With DFT-r2SCAN, we obtain for Os2SrLi2O7 [I4/mmm, No. 139] a Neel temperature of 581 K. With r2SCAN+U+rVV10, we obtain for Co(PF6)2 [P-1] a Neel temperature of 0.85 K, a mean field temperature of 1.9 K, a Curie Weiss temperature of -1.6 K, a magnon bandwidth of 0.36 meV, a fastest magnon speed of 0.20 km/s and a slowest magnon speed of 0.01 km/s. Calculations on CaCrO5As [C2/c, No. 15] with r2SCAN+U yield a Neel temperature of 34 K, a mean field temperature of 133 K, a Curie Weiss temperature of -121 K, a magnon bandwidth of 24 meV, a fastest magnon speed of 12 km/s and a slowest magnon speed of 1.0 km/s. With r2SCAN+U, we obtain for CaCrP2O7 [P-1] a Neel temperature of 4.1 K, a mean field temperature of 85 K, a Curie Weiss temperature of -80 K, a magnon bandwidth of 4.1 meV, a fastest magnon speed of 1.5 km/s and a slowest magnon speed of 0.67 km/s. Calculations on VKCl2F [P4/mmm, No. 123] with r2SCAN+U yield a Neel temperature of 110 K, a mean field temperature of 152 K, a Curie Weiss temperature of -155 K, a magnon bandwidth of 26 meV and a fastest magnon speed of 11 km/s. With r2SCAN+rVV10, we obtain for C9H8MnO8 [P-1, No. 2] a Neel temperature of 2.9 K, a mean field temperature of 14 K, a Curie Weiss temperature of -14 K, a magnon bandwidth of 1.3 meV and a fastest magnon speed of 0.57 km/s. Calculations on CoFeZrGe2 [I-4m2, No. 119] with DFT-r2SCAN yield a Neel temperature of 771 K, a mean field temperature of 1300 K, a Curie Weiss temperature of 697 K, a magnon bandwidth of 727 meV, a fastest magnon speed of 20 km/s and a slowest magnon speed of 16 km/s. With r2SCAN+U, we obtain for PdNiLa2O6 [P21/c, No. 14] a Neel temperature of 50 K, a mean field temperature of 77 K, a Curie Weiss temperature of -79 K, a magnon bandwidth of 20 meV and a fastest magnon speed of 14 km/s.